DFT results

Calculations on LaFe2Ge2 (I4/mmm) with r²SCAN yield a cell volume of 171.7 Å³ and a number of atoms in the cell of 10.
With SevenNet-l3i5 (machine-learned potential), we obtain for ZrPtSi (Pnma) a cell volume (Z = 4) of 199.6 Å³.
With HISS, we obtain for Ti4AlAsN2 (P-6m2) a cell volume (Z = 1) of 101.2 Å³.
Calculations on In3Al2P3Sb2 (R3m) with r²SCAN yield a cell volume (hexagonal axes) of 813.1 Å³, a number of formula units Z of 3 and a volume per atom of 27.10 Å³.
With r²SCAN, we obtain for GeTiO3 (P4mm) a cell volume of 62.90 Å³ and a number of atoms in the cell of 5.
With r²SCAN, we obtain for AmAsO4 (I41/a) a cell volume (Z = 4) of 301.9 Å³.
Calculations on Na2LiRhH6 (P-3m1) with PBEsol yield a cell volume of 114.1 Å³ and a number of atoms in the cell of 10.
Calculations on Be2ZnHgS4 (P-42m) with PBEsol yield a cell volume (8 atoms) of 142.6 Å³.
With LDA, we obtain for Sc4Zn3CdSn4 (Imm2) a cell volume of 461.8 Å³ and a number of formula units Z of 2.
With HSE06, we obtain for ordered Ta0.5Nb0.5Pd (P4/mmm) a cell volume of 63.86 Å³ and a number of atoms in the cell of 4.
With r²SCAN, we obtain for Bi2AmO4Br (P4/mmm) a cell volume (8 atoms) of 144.0 Å³.
Calculations on spinel Ni3S4 with SevenNet-l3i5 (machine-learned potential) yield a cell volume (56 atoms) of 834.5 Å³.
Calculations on PbSiC2 (P3m1) with MACE-MPA-0 (machine-learned potential) yield a cell volume (Z = 2) of 116.3 Å³ and a volume per atom of 14.54 Å³.
With r2SCAN+rVV10, we obtain for Si4AsTe5 (Immm) a cell volume (Z = 2) of 478.8 Å³.
With r²SCAN, we obtain for Be2Hg4Te5Se (Cm) a cell volume of 703.8 Å³ and a number of atoms in the cell of 24.
With SevenNet-0 (machine-learned potential), we obtain for PtZnSn2 (P-3m1) a cell volume of 87.20 Å³, a number of atoms in the cell of 4 and a volume per atom of 21.80 Å³.
With AM05, we obtain for WCo2Ni (P4/mmm) a cell volume (Z = 1) of 44.85 Å³.
Calculations on MoVS2Se2 (P-6m2) with PBE+D3(BJ) yield a cell volume of 107.6 Å³ and a number of formula units Z of 1.
With r2SCAN-L, we obtain for Re3N (P-6m2) a cell volume (4 atoms) of 49.54 Å³.
With r²SCAN, we obtain for LaMn2O6 (P-31m) a cell volume of 108.9 Å³ and a number of formula units Z of 1.
With r2SCAN+rVV10, we obtain for Y2SbO5 (P1) a cell volume (Z = 4) of 436.2 Å³ and a volume per atom of 13.63 Å³.
With r²SCAN, we obtain for RbNaRuO3 (Cmcm) a cell volume of 369.1 Å³, a number of formula units Z of 4 and a volume per atom of 15.38 Å³.
Calculations on Sc2WO6 (C2/c) with r²SCAN yield a cell volume (Z = 8) of 779.8 Å³.
With PET-MAD-S 1.6 (machine-learned potential), we obtain for CsPbBr3 (Amm2) a cell volume of 813.5 Å³ and a number of formula units Z of 4.